Computed values

Q: What does phonons at Γ and the response to a field (r2SCAN) give for ordered Mg₀.₅Cd₀.₅O (Pna2₁, no. 33) (temperature: 900, bands: hse06, carriers: electrons, doping: 19)?
A: The static permittivity, as AMSET was given it is 7.7 and the polar phonon's effective energy is 64 meV.

Q: What does r2SCAN+rVV10 give for an ordered Mg₀.₂Hg₀.₄Cd₀.₄Se(001) slab (I4̄m2, no. 119) (remark: may be polar)?
A: The surface energy is 1.31 J/m2.

Task: estimate the r2SCAN with HSE06 band edges result for Tm on K's site in K2TiO3 (Cmcm) (remark: further charges may be stable; 4f levels left out).
Answer: transition level above valence band (+2/+1) 4.36 eV, transition level below conduction band (+2/+1) 0.83 eV and transition level above valence band (+1/0) 4.77 eV

Task: estimate the optB88-vdW result for SrCr2C2 (I4/mmm).
Answer: volume 14.1 Å³/atom

Q: What does r²SCAN give for La₄Zn₂S (C2/m, no. 12)?
A: The resistivity times mean free path along worst axis is 51.2 ×10⁻¹⁶ Ω m².

Task: estimate the r²SCAN result for Tm₃Au₃Sb₄ (I4̄3d, no. 220) (at T = 600 K).
Answer: median free path (heat carriers) 20 nm, median speed (heat carriers) 1.7 km/s and median lifetime (heat carriers) 11 ps

Q: What does r2SCAN+rVV10 give for 84.4SiO₂-15.6B₂O₃ glass (mol%) (remark: a learned potential made the glass; the cells have voids)?
A: The longitudinal speed of sound is 5.17 km/s and the transverse speed of sound is 3.03 km/s.

Task: estimate the r²SCAN result for Cs₂Nb₄O₁₁ (Imma, no. 74).
Answer: energy above hull 0.0 meV/atom, cohesive energy 6.28 eV/atom and density 4.72 g/cm³
In the lab, Cs2Nb4O11 (Pnn2) shows a density of 4.785 g/cm³ (single crystal).

Task: estimate the r²SCAN result for BaNb₅O₁₃ (Pbcm, no. 57).
Answer: mean Bader basin volume (Ba) 25.9 Å³, mean Bader basin volume (Nb) 9.4 Å³ and mean Bader basin volume (O) 14.0 Å³

Task: estimate the r²SCAN result for CaZr₄N₆ (Cmcm, no. 63).
Answer: electron mass (along a) 0.45 m_e, electron mass (along b) 1.2 m_e and electron mass (along c) 2.4 m_e

Q: What does DD-RSH-CAM give for H in an interstitial position (Hᵢ) in Cd₃BeS₄ (I4̄2m, no. 121)?
A: The transition level above valence band (+1/-1) is 2.60 eV and the transition level below conduction band (+1/-1) is 0.65 eV.

Q: What does r²SCAN give for Fe₂Ni₅Rh (Pbam, no. 55)?
A: The mean Bader charge (Fe) is 0.57 e, the mean Bader charge (Ni) is -0.12 e and the mean Bader charge (Rh) is -0.55 e.

Q: What does r2SCAN+rVV10 shifted to the HSE06 gap give for ordered MgTe₀.₅S₀.₅ (P3m1, no. 156)?
A: The computed onset above band gap is 0.97 eV, the onset of direct absorption at 10 per μm is 4.68 eV, the direct absorption at 589 nm is 0.00 per μm and the efficiency of an ideal solar cell 0.5 μm thick by direct absorption is 4.3 %.

Task: estimate the r²SCAN result for Sr₂NiF₆ (P3̄m1, no. 164).
Answer: volume 12.6 Å³/atom

Task: estimate the LDA result for Sc4IrAg2Zn (R-3m) (at 4 GPa).
Answer: computed band gap 0.00 eV

Q: What does r²SCAN give for Y₈PtGa₂ (C2/m, no. 12)?
A: The volume is 27.1 Å³/atom.

Task: estimate the HSEsol result for Ag2CuPTe4 (I-4).
Answer: volume 27.8 Å³/atom

Task: estimate the r²SCAN result for Zr₉Ta₃Pd₃₂Al₁₄ (P4mm, no. 99).
Answer: shear modulus 67 GPa and Young's modulus 178 GPa

Task: estimate the r²SCAN result for La₄Ru (I4₁/amd, no. 141).
Answer: mean Bader charge (La) 0.50 e and mean Bader charge (Ru) -1.99 e

Q: What does r2SCAN+rVV10 give for AuIrTe₄ (P2/m, no. 10)?
A: The colour CIELAB (L*) is 78, the colour CIELAB (a*) is -2, the colour CIELAB (b*) is 5 and the colour CIELAB (C*) is 5.

Q: What does r²SCAN give for ordered Mg₀.₅Zn₀.₅SiAs₂ (I4̄, no. 82)?
A: The highest polar longitudinal frequency is 408 cm-1.

Q: What does r2SCAN+rVV10 give for NaUI4 (C2/m)?
A: The layer net moment is 3 μB per formula unit, the layer spacing in the crystal is 7.02 Å and the shortest contact between layers is 4.24 Å.

Task: estimate the MACE-MPA-0 (machine-learned potential) result for Mg₂NiSi (P6₃/mmc, no. 194).
Answer: bulk modulus 84 GPa

Q: What does r2SCAN+rVV10 give for CuAu₃ (100) with a BaNbO₃ (100) overlayer?
A: The work of separation is 1.90 J/m², the shortest distance across is 3.50 Å and the contact potential is -2.82 eV.

Task: estimate the rev-vdW-DF2 result for rock-salt ZrC (Fm-3m) (-2% uniaxial strain along [111]).
Answer: lowest optical phonon at the zone centre (negative if imaginary) 424.3 cm⁻¹

Q: What does r²SCAN give for ScHSe (P6̄m2, no. 187)?
A: The electron density of states mass is 1.6 m_e, the effective density of conduction states at 300 K is 5.1e+19 per cm³, the distance to the next conduction band is 0.00 eV, the hole mass is 0.16 m_e, the hole density of states mass is 0.21 m_e and the effective density of valence states at 300 K is 2.5e+18 per cm³.

Task: estimate the r2SCAN+rVV10 result for ZrAsF (P21/c).
Answer: volume 17.0 Å³/atom

Q: What does r²SCAN give for a RbSbF₆(112̄0) slab (R3̄, no. 148) (F termination above F and F)?
A: The surface energy is 0.12 J/m2.

Task: estimate the r2SCAN with HSE06 band edges result for Nb on Hf's site in beta-HfMo2O8 (C2/c) (remark: further charges may be stable).
Answer: emission width at 300 K (hole capture at charge 0) 0.60 eV

Q: What does HSE06 give for Rb₅AuO₂Te (P4/mmm, no. 123) (fixed Rb₅AgO₂Te cell)?
A: The mean distance to the nearest neighbour is 2.670 Å and the mean distance from the Au site to its 2 nearest neighbours is 2.002 Å.

Task: estimate the HSE06 result for Ga₂SbSe₂ (R3̄m, no. 166).
Answer: computed least direct gap 0.29 eV and computed band gap with spin-orbit coupling 0.00 eV

Q: What does r2SCAN+U give for epsilon-Fe₂O₃ (at T = 300 K)?
A: The median free path (heat carriers) is 27 nm, the median speed (heat carriers) is 3.2 km/s and the median lifetime (heat carriers) is 8.6 ps.